Simulation summary

When half-Heusler ZrNiSn (F-43m, No. 216) is calculated with r2SCAN, the net magnetic moment is 0.00 μB per atom.

We ran rigid-ion Morse (force field) on Zr2SnTiO8 (I-42m) and found that its lowest optical phonon at the zone centre (negative if imaginary) is -65.31 cm⁻¹.